Calculated properties

Calculations on LaMgPS (space group R-3m) with r²SCAN yield a Voigt–Reuss–Hill shear modulus of 28.25 GPa, a Young's modulus E in the Hill approximation of 73.73 GPa, a second-order elastic constant C11 of 99.80 GPa, a second-order elastic constant C12 of 55.00 GPa and a second-order elastic constant C13 of 44.19 GPa.

Calculations on K2BiHgO4 (space group C2) with r²SCAN yield a ΔH_f of -1.13 eV atom⁻¹.

With HSE, we obtain for a (110)-oriented Au2CuTi surface (space group #123) (film thickness 6.3 Å) (remark: doubtful) a magnetic moment per atom of 0.31 μ_B/atom.

With GGA-PBEsol, we obtain for Hf2O8SnZr (space group #121) a conduction-band effective mass of 0.86 m0.

With r²SCAN, we obtain for Ca3Ge13Rh4 (space group #223) an average Bader charge of Ca of 1.39 e, an average Bader charge of Rh of -0.86 e and an average Bader charge of Ge of -0.06 e.

With r²SCAN+U, we obtain for Ba2NiPdO5 (space group P1) a crystal density of 6.00 g cm⁻³ and an energy above the convex hull of competing phases of 70 meV per atom.

Calculations on Sn migration by the vacancy mechanism in SnGeTe2 (space group R3m) (charge: 2, path: the easiest) with r²SCAN+rVV10 on a learned potential's paths yield a migration energy of 0.59 eV.

Calculations on CuS4Zn3 (space group #215) (+3% strain along the [111] axis, no transverse cell relaxation) with PBEsol+DMFT yield a long-time d-shell moment in the paramagnet (maximum over sites) of 0.062 Bohr magnetons, a largest equal-time local magnetic moment of any d shell of 0.465 Bohr magnetons and a QP mass enhancement of 1.033.

Calculations on Cd2ZnS3 (space group Imm2) with PBEsol, with HSE06's band energies yield a percentage of n-type resistivity due to acoustic-phonon scattering, rounded to the nearest 5% of 0.00 %, an electron transport relaxation time τ_e of 47 fs, an electron mobility μ_e along the most favorable axis, from full electron–phonon matrix elements of 460 cm²/(V s), a magnitude of the Seebeck coefficient at an electron concentration of 10¹⁸ cm⁻³ in that model of 240 μV K⁻¹, a m*_DOS (electrons, HSE06 bands) of 0.18 m0 and a product of the electron mobility and the 3/2 power of the relative DOS effective mass of 33 cm²/(V s).

With r²SCAN+rVV10, we obtain for C11H13N2O5PZn (space group P21) a m*_DOS (electrons) of 7.7 m0, an effective conduction band density of states (300 K) of 5.3e+20 cm^-3, an E_CB2 − E_CB1 of 0.00 eV, a hole effective mass of 5.7 m0, a valence band DOS mass of 9.5 m0 and an effective density of states in the valence band at 300 K of 7.4e+20 cm^-3.

Calculations on Cu2O5Ru (space group #99) with r²SCAN+rVV10 shifted to the HSE06 gap yield an ordinary refractive index at 589 nm of 2.40 and a n (E ∥ c, λ = 589 nm) of 1.90.

With optPBE-vdW, we obtain for Ca2Cu5Al2 (space group P4/mmm) a minimum optical phonon frequency ω_min at the Γ point (imaginary modes negative) of -66.32 cm^-1.

With r²SCAN, we obtain for AgCrO6Te (space group #9) a root mean square displacement (RMSD) of Ag along the crystallographic a axis at 298 K of 0.078 Å, a r.m.s. amplitude of vibration of silver parallel to the b axis at 298 K of 0.085 Å, an rms thermal displacement of Ag atoms parallel to c at 298 K of 0.081 Å, a root mean square displacement (RMSD) of Cr along the crystallographic a axis at 298 K of 0.065 Å, a r.m.s. amplitude of vibration of chromium parallel to the b axis at 298 K of 0.065 Å and an rms thermal displacement of Cr atoms parallel to c at 298 K of 0.084 Å.

Calculations on AgRuSn4 (space group #69) with revTPSS yield a near-Fermi-level density of states (DOS, window half-width ≈ 0.4 eV) of 0.376 states/eV per atom.

Calculations on HfPt2Se8Sn (space group #10) (-1.2% axial strain in the [100] direction) with vdW-DF-cx yield a volume of 23.4 Å^3/atom.

Calculations on a freestanding sheet of InS4Tl5 (space group #12) (2L) with HLE17 yield a surface electron affinity χ of 4.16 eV.

Calculations on CdZn15 (space group #187) (face: (0 0 1)) with r²SCAN+rVV10 yield a weighted surface energy γ̄ (Wulff shape) of 0.78 J/m2, a dominant facet family's share of the equilibrium crystal shape (ECS) area of 45 %, an equilibrium crystal shape (ECS) flatness of 1.65, an elongation of the equilibrium crystal habit of 1, a Wulff crystal sphericity of 0.87 and an energy of formation of a 5 nm nanocrystal of 0.124 eV atom⁻¹.

With SevenNet-0 (machine-learned potential), we obtain for a neutral vacant Co site in inverse Heusler CoFe2Si (supercell size: 32 atoms, reference: pure elements) an E_form of 1.28 eV.

Calculations on NaInPo2 (space group I4/mcm) with r²SCAN+rVV10 yield a hole eff. mass (ab plane) of 0.47 m0 and a hole effective mass along c of 1.5 m0.

With r²SCAN, we obtain for Au3Zn5Zr2 (space group #36) an occupation n_4d per Zr atom of 3.4, an occupied Zr 4d band center relative to the Fermi level of -1.99 eV, an occupation n_5d per Au atom of 9.7, an occupied Au 5d band center relative to the Fermi level of -5.23 eV, an occupation n_3d per Zn atom of 10 and an occupied Zn 3d band center relative to the Fermi level of -7.45 eV.

Calculations on Be2Cl8RbSc (space group #148) with r²SCAN+rVV10 yield an EFG tensor eigenvalue V_zz for Rb of 3.16 ×10²¹ V/m², a Rb quadrupolar asymmetry parameter η_Q of 0.00, an unsigned quadrupole coupling constant (QCC) of Rb of 10.2 MHz, a highest Rb NQR frequency of 5.10 MHz, an EFG tensor eigenvalue V_zz for Be of -0.37 ×10²¹ V/m² and a Be quadrupolar asymmetry parameter η_Q of 0.00.

With r²SCAN, we obtain for Heusler AlNi2Sc a highest phonon frequency ω_max of 343 cm^-1, an arithmetic mean of the phonon frequencies of 203 cm^-1, a T_D derived from the average phonon frequency of 389 K, a widest gap in the phonon density of states of 13 cm^-1, a ZPE of 37.7 meV per atom and a c_v at 298 K of 0.482 J/g·K.

With r²SCAN+rVV10 with HSE06 band edges, we obtain for P63/mmc Ti3Al(0001) on Cmcm Ta3N5(110) (remark: this method failed a lab check: a barrier's change between two metals on one substrate) a Schottky barrier height for electrons of 0.30 eV and a Schottky barrier height for holes of 1.93 eV.

With r²SCAN, we obtain for Al2Ga4Sc3 (space group #12) an elastic tensor component C11 of 185 GPa, an elastic tensor component C12 of 58.7 GPa, an elastic tensor component C13 of 22.0 GPa, an elastic tensor component C22 of 189 GPa, an elastic tensor component C23 of 54.0 GPa and an elastic tensor component C33 of 185 GPa.

Calculations on GaO6Sc2Ti (space group #194) with r²SCAN+U yield a volume of 13.8 Å^3/atom.

Calculations on HfRh12Y2Zr (space group #139) with v2-sregTM yield a near-Fermi-level density of states (DOS, window half-width ≈ 0.4 eV) of 0.891 states/eV per atom.

Calculations on Al4NiSr (space group #51) with r²SCAN yield a crystal density of 3.69 g cm⁻³, an energy above the convex hull of competing phases of 15 meV per atom, an energy of cohesion of 3.89 eV atom⁻¹ and a DOS at the Fermi level of 0.27 per eV per atom.

With r²SCAN, we obtain for Ag2F7Fr (space group #15) a calculated band gap of 1.51 eV.

With GGA-PBEsol, we obtain for Ta2VCN2 (space group Ama2) a θ_D^el of 558.2 K.

With r²SCAN+rVV10, we obtain for AsGe2Pd6 (space group #189) a ΔH_f of -0.50 eV atom⁻¹.

With r²SCAN+rVV10, we obtain for Bi10Te3 (space group R-3m) a vibrational free energy at 50 K of 11 meV per atom, a vibrational free energy at 100 K of 1 meV per atom, a vibrational free energy at 200 K of -37 meV per atom, a vibrational free energy at 298 K of -86 meV per atom, a vibrational free energy at 600 K of -283 meV per atom and a vibrational free energy at 1000 K of -604 meV per atom.

With r²SCAN, we obtain for As2Pd5Sr (space group #71) a colour parameter L* of 75, an a* (CIELAB colour) of 0.00, a yellowness (b*) of 4 and a colour coordinate C* (CIELAB) of 4.